{"compound": "C24H36N2O6", "space_group": "P-1", "method": "r2SCAN+rVV10", "E_above_hull [meV atom⁻¹]": 111, "E_coh [eV/atom]": 4.65, "density ρ [g/cm^3]": 1.36}
{"compound": "orthorhombic CaAg2GeS4", "space_group": "I222", "method": "r²SCAN", "remark": "signs depend on the cell's orientation", "ionic Pockels tensor component r63^ion [pm/V]": 2.33, "ionic Pockels tensor component r41^ion [pm/V]": 1.89, "ionic Pockels tensor component r52^ion [pm/V]": 1.05}
{"compound": "trigonal BaYb2Sb2", "space_group": "P-3m1", "method": "r2SCAN+rVV10", "absolute value of eQV_zz/h at the antimony nucleus [MHz]": 21.9, "highest NQR transition frequency for Sb [MHz]": 6.58}
{"compound": "Y4SnN5", "space_group": "I4/m", "method": "BEEF-vdW", "cell volume per atom [Å³/atom]": 14.9}
{"compound": "MoN2", "space_group": "P63/mmc", "system": "N vacancy", "method": "r2SCAN with HSE06 band edges", "(0/+1) defect level above the top of the valence band [eV]": 0.36, "(0/+1) defect level below the bottom of the conduction band [eV]": 1.22, "(-1/0) defect level above the top of the valence band [eV]": 0.66, "(-1/0) defect level below the bottom of the conduction band [eV]": 0.92, "(-2/-1) defect level above the top of the valence band [eV]": 1.46, "(-2/-1) defect level below the bottom of the conduction band [eV]": 0.12}
{"compound": "trigonal LiCdMoF6", "space_group": "P-31c", "method": "r2SCAN+U", "valence-band effective DOS at room temperature [cm⁻³]": 5.6e+20, "VB1–VB2 splitting in the spin channel of the VBM [eV]": 0.00, "splitting between the highest spin-up and highest spin-down valence states [eV]": 2.76}
{"compound": "Mn3SnO8", "space_group": "P63mc", "system": "at 600 K", "method": "r2SCAN+U", "50% thermal conductivity accumulation frequency [1/cm]": 79, "90% thermal conductivity accumulation frequency [1/cm]": 206}
{"compound": "trigonal Mn2AsO6", "space_group": "P321", "method": "r2SCAN+U", "cell volume per atom [Å³/atom]": 9.6}
{"compound": "tetragonal GeO2(101)/BeO(10-10) stack", "method": "r2SCAN+rVV10", "work of separation [J/m^2]": 1.75, "d_min (film–substrate) [Å]": 1.59, "interfacial dipole [eV]": 0.661}
{"compound": "C6H12N3OP", "space_group": "R3m", "system": "at 4 GPa", "method": "HSE06+BSE", "E_b^exc of the direct-exciton ground state [eV]": 1.159, "589 nm refractive index with excitonic contributions included": 1.834}
{"compound": "orthorhombic AgInGeS3", "space_group": "Cmcm", "method": "r²SCAN", "formation enthalpy [eV/atom]": -0.39}
{"compound": "monoclinic SrLaO2At", "space_group": "P2_1/m", "method": "r2SCAN+rVV10", "cell volume per atom [Å³/atom]": 26.4}
{"compound": "a-Si40N40O20", "system": "K interstitial defect, mean over sites, Fermi level at the valence band's top, against bcc K", "method": "r²SCAN", "remark": "the same calculation in HSE06 failed its lab check in oxides; a learned potential made the glass", "defect formation energy (q = +1) [eV]": -3.14, "defect formation energy (q = 0) [eV]": -0.29}
{"compound": "monoclinic CaLaB5O10", "space_group": "P2_1/c", "method": "r²SCAN", "hole band mass in a direction inclined at 15° to [100] [m₀]": 9.8, "b-axis hole mass m_h,b [m₀]": 25, "hole effective mass at 15° from the normal to the ab plane [m₀]": 30}
{"compound": "tetragonal BaMg2Bi2", "space_group": "I4/mmm", "method": "r2SCAN+rVV10 shifted to the HSE06 gap", "computed absorption onset energy minus bandgap [eV]": 0.71, "photon energy at which the direct absorption coefficient reaches 10 μm⁻¹ [eV]": 1.96, "ideal solar cell efficiency for a 0.5 μm thick absorber with direct absorption only [%]": 10.5}
{"compound": "hexagonal Ga3O3N", "space_group": "P-6", "method": "r²SCAN", "E_above_hull [meV atom⁻¹]": 72, "E_coh [eV/atom]": 4.72, "density ρ [g/cm^3]": 4.98}
{"compound": "BaNi2Pb2O7", "space_group": "I4/mmm", "method": "HSE", "remark": "not the ground state", "arithmetic mean of the Voigt and Reuss shear moduli [GPa]": 64.16, "aggregate Young's modulus Y (VRH) [GPa]": 166.6, "stiffness matrix element C11 [GPa]": 249.8, "stiffness matrix element C12 [GPa]": 86.69, "stiffness matrix element C13 [GPa]": 86.26, "stiffness matrix element C33 [GPa]": 224.4}
{"compound": "tetragonal Ta2Nb5Mo", "space_group": "I4/mmm", "method": "r²SCAN", "shear modulus [GPa]": 28.8, "Young's modulus (Y) [GPa]": 82.2, "Poisson's ratio": 0.43, "density ρ [g/cm^3]": 10.8, "B [GPa]": 192, "universal elastic anisotropy (A_U)": 2.7}
{"compound": "tetragonal Zr4TaWAu2", "space_group": "P4/mmm", "system": "1 + 1 superlattice", "method": "SevenNet-l3i5 (machine-learned potential)", "formation enthalpy [eV/atom]": -0.23}
{"compound": "hexagonal La3AuGeS7", "space_group": "P6_3", "method": "r²SCAN", "electron effective mass for density of states calculations [m₀]": 1.7, "effective density of states in the conduction band at room temperature [cm⁻³]": 5.8e+19, "splitting between the lowest and second-lowest conduction bands [eV]": 0.28, "hole effective mass [m₀]": 1.1, "hole density-of-states effective mass [m₀]": 4.5, "valence-band effective DOS at room temperature [cm⁻³]": 2.4e+20}
{"compound": "rhombohedral InGa6P3As4", "space_group": "R3m", "method": "GGA-PBEsol", "hole effective mass (harmonic mean over directions) [m₀]": 0.126}
{"compound": "CdCN2(11-20)/CaF2(110) stack", "method": "r2SCAN+rVV10", "work of separation [J/m^2]": 0.548, "d_min (film–substrate) [Å]": 2.24, "interfacial dipole [eV]": 0.931}
{"compound": "YZr4N4", "space_group": "I4/m", "method": "r²SCAN", "L* (CIELAB colour)": 83, "CIE 1976 a* coordinate": -5, "CIELAB b*": 10, "CIELAB chroma C*": 11}
{"compound": "Np2Be4AlSi3", "space_group": "P-4m2", "method": "r²SCAN", "bare plasma frequency ω_pl [eV]": 3.56, "Fermi velocity v_F (rms) [×10⁵ m/s]": 4.94, "figure of merit ρ_0λ [×10⁻¹⁶ Ω m²]": 20.7, "min. plasma freq. [eV]": 2.56, "highest plasma frequency ω_p in any direction [eV]": 3.97, "product of resistivity and electron mean free path along the most favourable axis [×10⁻¹⁶ Ω m²]": 16.9}
{"compound": "tetragonal Ba2Pd4AuGa3", "space_group": "P-4m2", "method": "r²SCAN", "small-sphere absorption in water over the 400–700 nm range [μm²/μm³]": 26, "small-sphere absorption in water over the 700–1350 nm range [μm²/μm³]": 6.1}
{"compound": "orthorhombic CdGaON", "space_group": "Pca2_1", "system": "Cd vacancy, in equilibrium with the phases into which the crystal would decompose", "method": "r2SCAN with HSE06 band edges", "formation energy E_f of the defect with charge +4 for a Fermi level at the top of the valence band [eV]": 3.19, "formation energy E_f of the defect with charge -1 for a Fermi level at the top of the valence band [eV]": 4.65, "formation energy E_f of the defect with charge -2 for a Fermi level at the top of the valence band [eV]": 6.27}
{"compound": "orthorhombic BaMgO2", "space_group": "Cmcm", "method": "r²SCAN", "E_above_hull [meV atom⁻¹]": 72, "E_coh [eV/atom]": 5.15, "density ρ [g/cm^3]": 5.11}
{"compound": "monoclinic CoGeS", "space_group": "P2_1/c", "method": "r²SCAN", "nearest-neighbour bond length d(Co–S) [Å]": 2.18, "nearest-neighbour bond length d(Co–Ge) [Å]": 2.39}
{"compound": "trigonal Ba2TcSi7O18", "space_group": "P312", "method": "r2SCANh", "computed E_gap [eV]": 3.75}
{"compound": "monoclinic Ge2OF4", "space_group": "Cc", "method": "r2SCAN and r2SCAN+rVV10", "maximum Pockels coefficient r_max [pm/V]": 6.69, "maximum n³r [pm/V]": 23.8, "maximum n³r/ε with ε along the applied field [pm/V]": 3.55}
{"compound": "rhombohedral MnAl2TiO6", "space_group": "R3", "method": "HSE", "computed E_gap [eV]": 3.49}
{"compound": "monoclinic PtAgAu", "space_group": "C2/m", "method": "r²SCAN", "density of states at the Fermi level with spin-orbit coupling [per eV per atom]": 0.43}